Calculated properties

Compound; Symmetry; Method; Net magnetic moment [μB/formula unit]
TiTaFeNi; F-43m; LDA; 0.00
monoclinic KCr2F6; Cm; r²SCAN+U; 7.00
orthorhombic SbBSeS3; Cmcm; r²SCAN+rVV10; 0.00
orthorhombic LaUPu2O8; Pmmm; r2SCAN; 9.0